Computed values

Task: estimate the PBEsol result for Ag$_{2}$CdSiSTe$_{3}$ (space group Cm) (Cm ordering, 50% unlike pairs).
Answer: harmonic average of the effective mass of holes over crystal directions 0.270 m_e and ΔE relative to the Cm ordered structure (67% unlike pairs) 1.171 meV per atom

Task: estimate the AM05 result for Ga$_{5}$BN$_{6}$ (space group P3m1).
Answer: harmonic average of the effective mass of holes over crystal directions 0.513 m_e

Task: estimate the AM05 result for Cs$_{2}$Ba$_{2}$PAs (space group P4mm).
Answer: harmonic average of the effective mass of holes over crystal directions 1.027 m_e

Task: estimate the LDA result for C$_{6}$H$_{10}$F$_{6}$N$_{2}$Si (space group P2/c) (pressure: 2 GPa).
Answer: harmonic average of the effective mass of holes over crystal directions 3.509 m_e

Task: estimate the MS-PBEl result for PbMn$_{2}$F$_{6}$ (space group P$\bar{3}$1m) (remark: doubtful).
Answer: harmonic average of the effective mass of holes over crystal directions 3.038 m_e

Task: estimate the PBEsol result for zinc orthovanadate (space group C2/m).
Answer: harmonic average of the effective mass of holes over crystal directions 2.233 m_e

Q: What does r2SCAN give for LiAlSe2 (space group I-42d)?
A: The harmonic average of the effective mass of holes over crystal directions is 0.589 m_e.

Q: What does PBEsol give for InAl$_{5}$P$_{6}$ (space group C222) (-2.25% (001) biaxial strain, out-of-plane dimension fixed)?
A: The harmonic average of the effective mass of holes over crystal directions is 0.346 m_e, the strain-induced change in total energy is 13.15 meV per atom and the mean in-plane stress σ$_{∥}$ (positive = tensile) is -4.591 GPa.

Q: What does PBEsol+D3 give for C$_{6}$N$_{6}$O$_{3}$ (space group P2$_{1}$) (+0.75% isotropic strain within the (001) plane) (remark: doubtful)?
A: The harmonic average of the effective mass of holes over crystal directions is 6.088 m_e.

Task: estimate the HLE17 result for Cs2ZnGeTe4 (space group I-42m).
Answer: harmonic average of the effective mass of holes over crystal directions 0.792 m_e

Q: What does PBEsol give for YScInN$_{3}$ (space group Imm2) (remark: doubtful)?
A: The harmonic average of the effective mass of holes over crystal directions is 0.612 m_e.

Q: What does PBEsol give for NaLiSnTeO$_{6}$ (space group R3) (remark: doubtful)?
A: The harmonic average of the effective mass of holes over crystal directions is 6.143 m_e.

Task: estimate the PBEsol result for KBaAgHfS$_{4}$ (space group P$\bar{4}$2c).
Answer: harmonic average of the effective mass of holes over crystal directions 1.532 m_e and median optical transition energy 5.218 eV

Task: estimate the r2SCAN result for Zn$_{2}$SnSiO$_{6}$ (space group R3) (keeping the Zn$_{2}$SnGeO$_{6}$ lattice) (remark: doubtful).
Answer: harmonic average of the effective mass of holes over crystal directions 2.658 m_e